Simulation summary

When Au4 Cd3 Nb1 (#123) is calculated with PET-MAD-S 1.6 (machine-learned potential), the unit cell volume (Z = 1) is 147.2 Å³.
We ran r²SCAN+rVV10 on Cu2 F8 Hg1 (#97) and found that its unit cell volume (22 atoms) is 283.8 Å³.
We ran DFT (r2SCAN) on Co1 F6 Li1 Tl2 (#225) and found that its unit cell volume is 549.2 Å³ and its number of formula units Z is 4.
When indium(III) fluoride (InF3) (#150) is calculated with DFT (PBEsol), the unit cell volume (Z = 3) is 212.1 Å³.
We ran PET-OMat-S (machine-learned potential) on Al3 Fe4 Ga1 Nb4 Ru4 (#215) and found that its unit cell volume is 224.3 Å³, its number of formula units Z is 1 and its volume per atom is 14.02 Å³.
When Ti5AlSb2 (I4/mcm) is calculated with DFT (r2SCAN), the unit cell volume (32 atoms) is 569.6 Å³.
When double perovskite Ca2CrWO6 is calculated with r²SCAN+U, the unit cell volume is 227.2 Å³ and the number of atoms in the cell is 20.
We ran DFT (PBEsol) on Y2InGaO6 (P-3m1) and found that its unit cell volume is 139.7 Å³ and its number of formula units Z is 1.
When Co3 In1 Sn2 (#191) is calculated with DFT (PBEsol), the unit cell volume (6 atoms) is 99.00 Å³.
When stannous oxide (SnO) (#64) is calculated with r²SCAN+rVV10, the unit cell volume (16 atoms) is 282.1 Å³.
We ran DFT (r2SCAN) on bcc metallic lithium and found that its unit cell volume is 42.31 Å³ and its number of atoms in the cell is 2.
We ran DFT (r2SCAN) on Al5 Fe6 Ta1 (#10) and found that its unit cell volume (12 atoms) is 151.0 Å³.
We ran DFT (r2SCAN) on Cd5HgTe6 (P3m1) and found that its unit cell volume is 423.9 Å³ and its number of atoms in the cell is 12.
We ran DFT (r2SCAN) on C1 Ge1 Nb1 V1 (#164) and found that its unit cell volume (Z = 2) is 104.7 Å³.
When Ge1 Hf3 O7 (#160) is calculated with hybrid DFT (HSE06), the unit cell volume (hexagonal axes, Z = 3) is 377.2 Å³.
When Lu1 Ni2 Sb2 Sc1 (#160) is calculated with SevenNet-l3i5+D3(BJ) (machine-learned potential), the unit cell volume (hexagonal axes, 18 atoms) is 344.0 Å³.
When Rb2SnBrI3 (Immm) is calculated with DFT-LDA, the unit cell volume is 608.1 Å³ and the number of atoms in the cell is 14.
We ran HSE12s on In5 Te6 (#12) and found that its unit cell volume is 679.1 Å³ and its number of formula units Z is 2.
When Ba4 Cu2 Si21 (#40) is calculated with DFT (r2SCAN), the unit cell volume is 2212 Å³, the number of formula units Z is 4 and the volume per atom is 20.48 Å³.
When Cr1 Na2 Se2 (#36) is calculated with DFT (PBE), the unit cell volume is 480.2 Å³ and the number of formula units Z is 4.
When InAlN2 (Pna21) is calculated with DFT (r2SCAN), the unit cell volume is 203.4 Å³ and the number of formula units Z is 4.
We ran DFT (r2SCAN) on cadmium aluminum oxide (CdAl2O4) (#111) and found that its unit cell volume (Z = 1) is 91.54 Å³.
We ran DFT (r2SCAN) on F1 Na1 O4 P1 Y1 (#12) and found that its unit cell volume is 384.6 Å³, its number of formula units Z is 4 and its volume per atom is 12.02 Å³.
When Ag2 Ba1 Se2 Si1 Te2 (#5) is calculated with HSE12s (remark: doubtful), the unit cell volume is 472.0 Å³, the number of formula units Z is 2 and the volume per atom is 29.50 Å³.
When scheelite-type hafnium germanate is calculated with CHGNet 0.3.0 (machine-learned potential), the unit cell volume is 253.8 Å³ and the number of formula units Z is 4.
We ran DFT (PBE) on Rb2LiOs2O6 (R-3) and found that its unit cell volume (hexagonal axes) is 499.8 Å³ and its number of formula units Z is 3.
We ran DFT (r2SCAN) on La2 N4 W1 (#70) and found that its unit cell volume is 955.1 Å³ and its number of formula units Z is 8.
When ordered InP0.5Sb0.5 (#156) is calculated with PET-OMat-S (machine-learned potential), the unit cell volume (4 atoms) is 125.6 Å³.
When ordered TiTa0.5Nb0.5Se4 (#12) is calculated with SevenNet-0 (machine-learned potential), the unit cell volume is 550.8 Å³, the number of atoms in the cell is 24 and the volume per atom is 22.95 Å³.
When Zn2SbTe (P-6m2) is calculated with DFT (PBEsol), the unit cell volume (Z = 1) is 89.08 Å³.
When fcc platinum is calculated with GFN1-xTB (tight binding), the unit cell volume (4 atoms) is 69.13 Å³ and the volume per atom is 17.28 Å³.
When Al2 C1 Fe3 Mn3 (#160) is calculated with DFT (r2SCAN), the unit cell volume (hexagonal axes, Z = 3) is 320.8 Å³.